{"compound": "CaIr2P2", "space_group": "P3_221, trigonal", "method": "r2SCAN", "isochoric molar heat capacity at 50 K [J/(mol K)]": 28.0, "isochoric molar heat capacity at 100 K [J/(mol K)]": 63.0, "isochoric molar heat capacity at 200 K [J/(mol K)]": 96.5, "isochoric molar heat capacity at 298 K [J/(mol K)]": 109.5, "isochoric molar heat capacity at 600 K [J/(mol K)]": 120.5, "isochoric molar heat capacity at 1000 K [J/(mol K)]": 123.0}